Simulation summary

TiNbO4 [P21/c] by r2SCAN+U => shear modulus 97.8 GPa, Young's modulus 254 GPa, Poisson ratio 0.30, density 4.96 g/cm³, hydrostatic bulk modulus 212 GPa, universal anisotropy index 1.4
FeRhSbO6 [P-31c, trigonal] by r2SCAN+U => shear modulus 87.1 GPa, Young's modulus 227 GPa, Poisson ratio 0.30, density 6.39 g/cm³, hydrostatic bulk modulus 184 GPa, universal anisotropy index 0.30
Li2SnTeO6 [Pnn2, orthorhombic] by r2SCAN+rVV10 => shear modulus 66 GPa, Young's modulus 166 GPa
HgSnSe [P3m1, trigonal] by r2SCAN+rVV10 => shear modulus 11.0 GPa, Young's modulus 29.0 GPa, Poisson ratio 0.32, density 8.02 g/cm³, hydrostatic bulk modulus 26.0 GPa, universal anisotropy index 3.9
ZrRu5Al4 [P4/mmm, tetragonal] by r2SCAN => shear modulus 97.8 GPa, Young's modulus 254 GPa, Poisson ratio 0.30, density 8.29 g/cm³, hydrostatic bulk modulus 210 GPa, universal anisotropy index 0.03
NdCuSe2 [P21/c, monoclinic] by r2SCAN => shear modulus 34.5 GPa, Young's modulus 88.6 GPa, Poisson ratio 0.28, density 6.75 g/cm³, hydrostatic bulk modulus 66.8 GPa, universal anisotropy index 0.34
lead(II,IV) oxide (Pb3O4) [Pbam, orthorhombic] by r2SCAN => shear modulus 24.2 GPa, Young's modulus 61.2 GPa, Poisson ratio 0.27, density 9.55 g/cm³, hydrostatic bulk modulus 38.8 GPa, universal anisotropy index 1.7 [experiment: Pb3O4 (P42/mbc): density = 9.1 g/cm³ (298 K)]
BiSc4Te3 [R3m] by r2SCAN+rVV10 => shear modulus 39 GPa, Young's modulus 98 GPa
NiAu3Al8 [Pm-3m, cubic] by r2SCAN => shear modulus 49 GPa, Young's modulus 128 GPa
Ga4Sb3As [R3m] by r2SCAN+rVV10 => shear modulus 36 GPa, Young's modulus 91 GPa
Hf2CS [R3m, rhombohedral] by r2SCAN => shear modulus 134 GPa, Young's modulus 323 GPa, Poisson ratio 0.21, density 11.2 g/cm³, hydrostatic bulk modulus 184 GPa, universal anisotropy index 0.03
Ba4As3 [I-43d, cubic] by r2SCAN => shear modulus 14 GPa, Young's modulus 36 GPa
Sb4Te2Se [R-3m] by r2SCAN => shear modulus 15 GPa, Young's modulus 37 GPa
Rh2CuSb [I4/mmm, tetragonal] by r2SCAN => shear modulus 68.2 GPa, Young's modulus 184 GPa, Poisson ratio 0.35, density 11.1 g/cm³, hydrostatic bulk modulus 201 GPa, universal anisotropy index 1.3
AgAu3S2 [R-3m] by r2SCAN+rVV10 => shear modulus 7.1 GPa, Young's modulus 20.2 GPa, Poisson ratio 0.43, density 9.31 g/cm³, hydrostatic bulk modulus 33.5 GPa, universal anisotropy index 8.7
HfPd4Al3 [R-3m, rhombohedral] by r2SCAN => shear modulus 37.0 GPa, Young's modulus 103 GPa, Poisson ratio 0.40, density 9.30 g/cm³, hydrostatic bulk modulus 167 GPa, universal anisotropy index 2.4
Eu2(C4O4)2(C2O4)·4H2O [P21/c] by r2SCAN+rVV10 => shear modulus 16.1 GPa, Young's modulus 40.2 GPa, Poisson ratio 0.24, density 2.85 g/cm³, hydrostatic bulk modulus 24.9 GPa, universal anisotropy index 1.8
A15 Nb3Ga by r2SCAN => shear modulus 42 GPa, Young's modulus 116 GPa
C16H12K2N4O22U [P-1, triclinic] by r2SCAN+U => shear modulus 8.8 GPa, Young's modulus 22.6 GPa, Poisson ratio 0.29, density 2.36 g/cm³, hydrostatic bulk modulus 12.2 GPa, universal anisotropy index 6.8
TbOF [R-3m, rhombohedral] by r2SCAN => shear modulus 71.5 GPa, Young's modulus 185 GPa, Poisson ratio 0.30, density 8.08 g/cm³, hydrostatic bulk modulus 151 GPa, universal anisotropy index 0.43 [experiment: TbOF (phase not stated): density = 7.89 g/cm³]
LaPd3Au2 [P6/mmm, hexagonal] by r2SCAN => shear modulus 49.4 GPa, Young's modulus 132 GPa, Poisson ratio 0.34, density 12.1 g/cm³, hydrostatic bulk modulus 133 GPa, universal anisotropy index 0.20
ordered SrIn0.5Al1.5 [Cm, monoclinic] by r2SCAN => shear modulus 33 GPa, Young's modulus 80 GPa
Ba2Au3Si [Pmm2, orthorhombic] by r2SCAN => shear modulus 20.4 GPa, Young's modulus 54.2 GPa, Poisson ratio 0.33, density 8.87 g/cm³, hydrostatic bulk modulus 51.1 GPa, universal anisotropy index 0.46
Y3AsTe3 [P63/m] by r2SCAN+rVV10 => shear modulus 20.5 GPa, Young's modulus 51.4 GPa, Poisson ratio 0.25, density 4.72 g/cm³, hydrostatic bulk modulus 33.9 GPa, universal anisotropy index 0.24